We ran r2SCAN meta-GGA on the (101) surface of HgAsP (I212121) and found that its surface energy σ is 0.55 J/m².
When the HfSe (0001) surface (P-6m2) is calculated with r²SCAN+rVV10, the surface energy σ is 1.74 J/m².